Calculated properties

Compound, Space group, Method, Result
monoclinic SrSc2TiS6, P2_1/c, DFT-r2SCAN, cell volume V (40 atoms) 852.8 Å³; volume per atom 21.32 Å³
monoclinic GeSiO4, P2_1/c, DFT-PBEsol, cell volume V 103.4 Å³; number of atoms in the cell 12